Computed values

r2SCAN+SOC gives hexagonal SrAg₃Ga₂ intermetallic [P6/mmm] an electronic density of states near the Fermi level (within about 0.4 eV) of 0.412 states/eV per atom. DFT (LDA) gives triclinic Ti₄CoIrAl₄ intermetallic [P1̄] an electronic density of states near the Fermi level (within about 0.4 eV) of 0.875 states/eV per atom and a highest spin magnetic moment among all atomic sites of 0.000 Bohr magnetons. DFT (r2SCAN) gives tetragonal CoPt₂Ni₉ intermetallic [P4/mmm] (under uniaxial strain of -1.6% in the [100] direction) an electronic density of states near the Fermi level (within about 0.4 eV) of 1.108 states/eV per atom, a near-E_F spin polarization of -71.37 %, a highest spin magnetic moment among all atomic sites of 2.044 Bohr magnetons, an E_strained − E_unstrained of 1.520 meV atom⁻¹ and a σ (uniaxial, tension positive) of -2.621 GPa. HISS gives trigonal In₃Al₅N₆P₂ [P3m1] an electronic density of states near the Fermi level (within about 0.4 eV) of 0.021 states/eV per atom. DFT (PBEsol) predicts that neutral Cu_As in cubic Pd₂CuAs (palladium copper arsenide) [Fm3̄m] (supercell size: 32 atoms) has an electronic density of states near the Fermi level (within about 0.4 eV) of 0.459 states/eV per atom. SG4 predicts that neutral Zrᵢ in tetragonal Zr₄GaSi (zirconium gallium silicide) [I422] (supercell size: 24 atoms) has an electronic density of states near the Fermi level (within about 0.4 eV) of 0.722 states/eV per atom. TASK predicts that SnGe4C7 [P3m1] has an electronic density of states near the Fermi level (within about 0.4 eV) of 0.152 states/eV per atom. DFT (r2SCAN) predicts that cubic LiCu₃ intermetallic [Pm3̄m] has an electronic density of states near the Fermi level (within about 0.4 eV) of 0.287 states/eV per atom. hybrid DFT (HSE06) gives Co_Ni (site 5 of 5) in tetragonal PtNi₁₂Sb₃ (platinum nickel antimonide) [P4/mmm] (8.33% Co doping) (remark: doubtful: the cells may be in different spin or electronic states, so their differences needn't come from the stated change) an electronic density of states near the Fermi level (within about 0.4 eV) of 0.329 states/eV per atom. N12 predicts that Ba2AgZn3 [Fmmm] has an electronic density of states near the Fermi level (within about 0.4 eV) of 0.734 states/eV per atom. DFT (PBEsol) predicts that WC-type hafnium monosulfide has an electronic density of states near the Fermi level (within about 0.4 eV) of 0.123 states/eV per atom and a highest Γ-point phonon frequency of the simulation cell of 350.8 1/cm. DFT (PBEsol) gives As_Si in rhombohedral Li₄Pt₃Si (lithium platinum silicide) [R32] (1 of 4 replaced) an electronic density of states near the Fermi level (within about 0.4 eV) of 0.260 states/eV per atom. hybrid DFT (HSE06) predicts that Zn_Al in cubic LaYAl₂ intermetallic [Fm3̄m] (1 of 16 replaced) has an electronic density of states near the Fermi level (within about 0.4 eV) of 0.326 states/eV per atom. DFT (LDA) gives Ga_Zn in hexagonal NbIrZn intermetallic [P6̄2m] (1 of 9 replaced) an electronic density of states near the Fermi level (within about 0.4 eV) of 0.697 states/eV per atom. DFT (r2SCAN) gives cubic Li₂Ti₃NbO₈ (lithium titanium niobium oxide) [P4₃32] an electronic density of states near the Fermi level (within about 0.4 eV) of 0.384 states/eV per atom, a G_VRH of 60.46 GPa, an E_VRH of 158.0 GPa, an elastic tensor component C11 of 197.7 GPa, an elastic tensor component C12 of 105.2 GPa and an elastic tensor component C44 of 72.33 GPa. optB86b-vdW predicts that monoclinic W₂Ru₃Ir₃ intermetallic [Pm] has an electronic density of states near the Fermi level (within about 0.4 eV) of 0.564 states/eV per atom. DFT (LDA) gives cubic NiAl₂ intermetallic [Fm3̄m] an electronic density of states near the Fermi level (within about 0.4 eV) of 0.440 states/eV per atom and a highest Γ-point phonon frequency of the simulation cell of 346.4 1/cm. LDA (VWN) gives cubic Cu₆SnO₈ (copper tin oxide) [Fm3̄m] (at 6 GPa) an electronic density of states near the Fermi level (within about 0.4 eV) of 0.431 states/eV per atom. MS-B86bl predicts that neutral Ti_Hf in tetragonal HfTi₃N₄ (hafnium titanium nitride) [I4/mmm] (supercell size: 32 atoms) has an electronic density of states near the Fermi level (within about 0.4 eV) of 0.419 states/eV per atom. r2SCAN+SOC predicts that rhombohedral Ti₅Ta₃C₄ (titanium tantalum carbide) [R3m] has an electronic density of states near the Fermi level (within about 0.4 eV) of 0.604 states/eV per atom. DFT (r2SCAN) predicts that TaAlSi [Pmn21] (2 + 2 superlattice) has an electronic density of states near the Fermi level (within about 0.4 eV) of 0.304 states/eV per atom. r2SCAN+SOC predicts that Hf_Y (next to 5 P and 1 Se) in tetragonal Y₄P₃Se [I4/mmm] (1 of 16 replaced) has an electronic density of states near the Fermi level (within about 0.4 eV) of 0.244 states/eV per atom. DFT (PBEsol) predicts that Cr_Al in B2 ruthenium aluminide (1 of 16 replaced) has an electronic density of states near the Fermi level (within about 0.4 eV) of 0.778 states/eV per atom. hybrid DFT (HSE06) predicts that Ga substituting for Sn in D019 Ti3Sn [P63/mmc] (1 in 6) has an electronic density of states near the Fermi level (within about 0.4 eV) of 0.704 states/eV per atom.